{"formula": "sapphire (aluminum(III) oxide)", "case": "free holes", "xc": "PBEsol on HSE06 bands + SOC", "multivalley density of states effective mass (300 K) [mₑ]": 4.5, "effective density of states N_eff at 300 K [×10¹⁹ per cm³]": 24, "modelled thermoelectric power at 1 × 10¹⁸ carriers/cm³ and 300 K [μV K⁻¹]": 670, "modeled (S²σ)_max at 300 K [μW/(cm K²)]": 17, "optical permittivity ε_opt": 3.00, "static relative permittivity": 9.5}